1T'-molybdenum ditelluride by r²SCAN+rVV10 -> density 7.46 g/cm³, energy above competing phases 15 meV/atom, cohesive energy 3.96 eV/atom, states at Fermi level 0.21 per eV per atom; vs experiment: density 7.67 g/cm³ (β, monoclinic); MoTe2 (P63/mmc): cohesive energy 4.05 eV per atom (heats of formation)
YSeS (#71) by r2SCAN -> density 4.61 g/cm³
ZrNi₂Zn₃ (#191) by r²SCAN+rVV10 -> density 8.10 g/cm³, energy above competing phases -15 meV/atom, cohesive energy 3.83 eV/atom, states at Fermi level 0.72 per eV per atom
CoTi₂Se₄ (#12) by PBEsol -> density 6.45 g/cm³, energy above competing phases 20 meV/atom, states at Fermi level 0.54 per eV per atom